1. Ca2Au3Si (Pmm2): r²SCAN E_hull 33 meV per atom, energy of cohesion 3.91 eV/atom, DOS at the Fermi level 0.35 per eV per atom, unenhanced Sommerfeld coefficient γ 4.98 mJ/(mol K²), density 8.90 g/cm³, DFT+SOC formation energy -0.743 eV/atom
2. Pt9PdTa2 (P4/mmm, no. 123): r²SCAN E_hull 6 meV per atom, energy of cohesion 6.49 eV/atom, DOS at the Fermi level 0.58 per eV per atom, unenhanced Sommerfeld coefficient γ 16.3 mJ/(mol K²), density 19.86 g/cm³, DFT+SOC formation energy -0.547 eV/atom
3. Y2Th (R-3m): r²SCAN E_hull 8 meV per atom, energy of cohesion 4.72 eV/atom, DOS at the Fermi level 1.12 per eV per atom, unenhanced Sommerfeld coefficient γ 7.89 mJ/(mol K²), density 6.99 g/cm³, DFT+SOC formation energy 0.006 eV/atom
4. GaCoV6 (Pm-3, no. 200): r²SCAN E_hull 37 meV per atom, energy of cohesion 4.63 eV/atom, unenhanced Sommerfeld coefficient γ 22.40 mJ/(mol K²), density 7.03 g/cm³
5. La2Ge2Bi (Cmmm, no. 65): r2SCAN+rVV10 E_hull 56 meV per atom, energy of cohesion 4.76 eV/atom, DOS at the Fermi level 0.38 per eV per atom, unenhanced Sommerfeld coefficient γ 4.45 mJ/(mol K²), density 7.78 g/cm³, DFT+SOC formation energy -0.931 eV/atom
6. TiTaAlC (P63mc): r²SCAN E_hull 0.0 meV per atom, energy of cohesion 6.70 eV/atom, DOS at the Fermi level 0.32 per eV per atom, unenhanced Sommerfeld coefficient γ 2.96 mJ/(mol K²), density 7.94 g/cm³, DFT+SOC formation energy -0.735 eV/atom
7. La2Co3NiP4 (P-4m2): r²SCAN E_hull 44 meV per atom, energy of cohesion 5.01 eV/atom, DOS at the Fermi level 0.40 per eV per atom, unenhanced Sommerfeld coefficient γ 9.4 mJ/(mol K²), density 6.97 g/cm³
8. Fe8Hf3Ge (R3m, no. 160): r²SCAN E_hull 91 meV per atom, energy of cohesion 5.20 eV/atom, DOS at the Fermi level 0.40 per eV per atom, unenhanced Sommerfeld coefficient γ 11.2 mJ/(mol K²), density 10.4 g/cm³, DFT+SOC formation energy -0.181 eV/atom
9. Cu4RuZr5 (P4/mmm, no. 123): r²SCAN E_hull 46 meV per atom, energy of cohesion 5.26 eV/atom, DOS at the Fermi level 0.58 per eV per atom, unenhanced Sommerfeld coefficient γ 13.6 mJ/(mol K²), density 7.77 g/cm³
10. ThMnCsS3 (Cmcm, no. 63): r2SCAN+rVV10 E_hull 48 meV per atom, energy of cohesion 5.02 eV/atom, DOS at the Fermi level 0.20 per eV per atom, unenhanced Sommerfeld coefficient γ 2.88 mJ/(mol K²), density 5.09 g/cm³, DFT+SOC formation energy -1.719 eV/atom
11. PtCo4Fe3 (P4/mmm, no. 123): r²SCAN E_hull 50 meV per atom, energy of cohesion 4.99 eV/atom, DOS at the Fermi level 0.54 per eV per atom, unenhanced Sommerfeld coefficient γ 10.16 mJ/(mol K²), density 10.45 g/cm³, DFT+SOC formation energy -0.163 eV/atom
12. Zr4Mg3 (P6_3/m, no. 176): r²SCAN E_hull 54 meV per atom, energy of cohesion 3.95 eV/atom, DOS at the Fermi level 0.79 per eV per atom, unenhanced Sommerfeld coefficient γ 13.09 mJ/(mol K²), density 4.58 g/cm³
13. Au3La2Si3 (Pmmn, no. 59): r²SCAN E_hull 2 meV per atom, energy of cohesion 4.81 eV/atom, DOS at the Fermi level 0.39 per eV per atom, unenhanced Sommerfeld coefficient γ 7.44 mJ/(mol K²), density 9.42 g/cm³, DFT+SOC formation energy -0.821 eV/atom
14. Y3Ba2Te6 (C2/m, no. 12): r2SCAN+rVV10 E_hull 28 meV per atom, energy of cohesion 4.78 eV/atom, DOS at the Fermi level 0.30 per eV per atom, unenhanced Sommerfeld coefficient γ 7.9 mJ/(mol K²), density 5.32 g/cm³, DFT+SOC formation energy -1.815 eV/atom
15. GaCo2Nb2 (P4/mbm, no. 127): r²SCAN E_hull 126 meV per atom, energy of cohesion 5.20 eV/atom, DOS at the Fermi level 0.43 per eV per atom, unenhanced Sommerfeld coefficient γ 5.05 mJ/(mol K²), density 8.60 g/cm³
16. HgAgRbBr5 (C2/c, no. 15): r2SCAN+rVV10 E_hull 67 meV per atom, energy of cohesion 2.31 eV/atom, DOS at the Fermi level 0.24 per eV per atom, unenhanced Sommerfeld coefficient γ 4.56 mJ/(mol K²), density 4.99 g/cm³, DFT+SOC formation energy -0.789 eV/atom
17. InMnPt2 (I4/mmm, no. 139): r²SCAN E_hull 58 meV per atom, energy of cohesion 4.88 eV/atom, DOS at the Fermi level 0.30 per eV per atom, unenhanced Sommerfeld coefficient γ 2.84 mJ/(mol K²), density 14.42 g/cm³, DFT+SOC formation energy -0.604 eV/atom
18. Y2FeCo (Amm2): r²SCAN E_hull 119 meV per atom, energy of cohesion 4.40 eV/atom, DOS at the Fermi level 0.79 per eV per atom, unenhanced Sommerfeld coefficient γ 7.44 mJ/(mol K²), density 5.69 g/cm³
19. Ni5As4 (C2/m, no. 12): r²SCAN E_hull 98 meV per atom, energy of cohesion 4.07 eV/atom, DOS at the Fermi level 0.57 per eV per atom, unenhanced Sommerfeld coefficient γ 11.97 mJ/(mol K²), density 7.59 g/cm³
20. SrRhPdSn2 (P4/nmm): r²SCAN E_hull 3 meV per atom, energy of cohesion 4.28 eV/atom, DOS at the Fermi level 0.53 per eV per atom, unenhanced Sommerfeld coefficient γ 6.25 mJ/(mol K²), density 7.79 g/cm³, DFT+SOC formation energy -0.706 eV/atom
21. AlIn4Sr5 (P4/mmm, no. 123): r²SCAN E_hull 56 meV per atom, energy of cohesion 2.67 eV/atom, DOS at the Fermi level 0.51 per eV per atom, unenhanced Sommerfeld coefficient γ 12.0 mJ/(mol K²), density 4.67 g/cm³
22. Sc4Nb2Sn3C3 (C2/c): r²SCAN E_hull 0.0 meV per atom, energy of cohesion 5.88 eV/atom, DOS at the Fermi level 0.37 per eV per atom, unenhanced Sommerfeld coefficient γ 10.6 mJ/(mol K²), density 6.12 g/cm³, DFT+SOC formation energy -0.752 eV/atom
23. Al4PtPdSr2 (Amm2, no. 38): r²SCAN E_hull 3 meV per atom, energy of cohesion 4.24 eV/atom, DOS at the Fermi level 0.44 per eV per atom, unenhanced Sommerfeld coefficient γ 8.32 mJ/(mol K²), density 5.41 g/cm³, DFT+SOC formation energy -0.770 eV/atom
24. Pt3Rh3V2 (Pmmm, no. 47): r²SCAN E_hull 0.0 meV per atom, energy of cohesion 5.82 eV/atom, DOS at the Fermi level 0.96 per eV per atom, unenhanced Sommerfeld coefficient γ 18.16 mJ/(mol K²), density 14.66 g/cm³, DFT+SOC formation energy -0.483 eV/atom
25. GaCo3Sc2 (P6_3/mmc, no. 194): r²SCAN E_hull 0.0 meV per atom, energy of cohesion 4.59 eV/atom, DOS at the Fermi level 0.66 per eV per atom, unenhanced Sommerfeld coefficient γ 9.30 mJ/(mol K²), density 6.41 g/cm³
26. NbGeSb (P4/nmm, no. 129): r²SCAN E_hull 0.0 meV per atom, energy of cohesion 4.66 eV/atom, DOS at the Fermi level 0.23 per eV per atom, unenhanced Sommerfeld coefficient γ 1.65 mJ/(mol K²), density 8.31 g/cm³, DFT+SOC formation energy -0.371 eV/atom
27. La2Rh4Ge3Si (P-4m2): r²SCAN E_hull 38 meV per atom, energy of cohesion 5.57 eV/atom, DOS at the Fermi level 0.61 per eV per atom, unenhanced Sommerfeld coefficient γ 14.4 mJ/(mol K²), density 8.46 g/cm³
28. Zn5Au5Ba2 (Pmmm, no. 47): r²SCAN E_hull 96 meV per atom, energy of cohesion 2.82 eV/atom, DOS at the Fermi level 0.40 per eV per atom, unenhanced Sommerfeld coefficient γ 11.3 mJ/(mol K²), density 10.41 g/cm³, DFT+SOC formation energy -0.445 eV/atom
29. TlLi (Cmce, no. 64): r²SCAN E_hull 86 meV per atom, energy of cohesion 1.99 eV/atom, DOS at the Fermi level 0.33 per eV per atom, unenhanced Sommerfeld coefficient γ 1.58 mJ/(mol K²), density 7.88 g/cm³, DFT+SOC formation energy -0.208 eV/atom [measured: TlLi (B2, Pm-3m): formation enthalpy = -53.6 kJ/mol]
30. AlCr4SiC2 (P-6m2, no. 187): r²SCAN E_hull 36 meV per atom, energy of cohesion 4.79 eV/atom, DOS at the Fermi level 0.43 per eV per atom, unenhanced Sommerfeld coefficient γ 8.08 mJ/(mol K²), density 5.43 g/cm³
31. BiInTl (P-6m2, no. 187): r2SCAN+rVV10 E_hull 30 meV per atom, energy of cohesion 2.52 eV/atom, DOS at the Fermi level 0.44 per eV per atom, unenhanced Sommerfeld coefficient γ 3.15 mJ/(mol K²), density 9.98 g/cm³, DFT+SOC formation energy 0.001 eV/atom
32. Al4Ni5Ti (P4/mmm, no. 123): r²SCAN E_hull 45 meV per atom, energy of cohesion 4.85 eV/atom, DOS at the Fermi level 0.60 per eV per atom, unenhanced Sommerfeld coefficient γ 14.2 mJ/(mol K²), density 6.19 g/cm³